Task: estimate the r2SCAN+U result for Zn2CrWO6 (space group P21/c).
Answer: elastic constant (C46) 4.0 GPa

Task: estimate the r²SCAN result for Fe2CoInN (space group P4/mmm).
Answer: shear modulus 86.5 GPa, Young's modulus 225 GPa, Poisson ratio 0.30, density 8.54 g/cm³, hydrostatic bulk modulus 185 GPa and universal anisotropy index 0.26

Task: estimate the r2SCAN+rVV10 result for C3H9AlCl3P (space group P21/m).
Answer: nearest neighbours (C–H) 1.09 Å, nearest neighbours (C–P) 1.81 Å and nearest neighbours (Al–Cl) 2.14 Å

Task: estimate the r²SCAN result for hexaboron monoxide (B6O) (space group R-3m) (at T = 600 K).
Answer: lattice thermal conductivity 77 W/(m K), isotopically pure lattice thermal conductivity 84 W/(m K), lattice thermal conductivity in 100 nm grains 35 W/(m K), lattice thermal diffusivity 18 mm²/s, isochoric heat capacity 4.31 MJ/(m³ K) and heat capacity weighted anharmonic linewidth percent of frequency 0.37

Task: estimate the r2SCAN+rVV10 result for C8H17N3O5 (space group P21).
Answer: electron density of states mass 6.6 m_e, effective density of conduction states at 300 K 4.3e+20 per cm³, distance to the next conduction band 0.04 eV, hole mass 25 m_e, hole density of states mass 17 m_e and effective density of valence states at 300 K 1.8e+21 per cm³

Q: What does PBEsol give for GaSnO2 (space group R-3m)?
A: The lowest optical phonon at the zone centre (negative if imaginary) is 54.49 cm⁻¹, the resistivity from phonons at 300 K (in the basal plane) is 5.177 μΩ cm, the resistivity from phonons at 300 K (along c) is 57.95 μΩ cm, the electron-phonon coupling constant λ is 0.340 and the electrons' mean free path at 300 K is 23.84 nm.

Q: What does PET-MAD-S 1.6+D3(BJ) (machine-learned potential) give for Sr2MgH6 (space group P-3m1) (-1% axial strain in the [11-20] direction)?
A: The volume is 11.8 Å³/atom.

Q: What does r2SCAN+rVV10 give for YTe2S (space group Cmcm)?
A: The unscreened plasma energy of free electrons is 6.76 eV, the least unscreened plasma energy over polarisations is 0.30 eV, the lowest plasmon is 16.95 eV, the plasmonic quality −ε1/ε2 at 633 nm is 1.8 and the sunlight absorbed by an opaque piece is 38 %.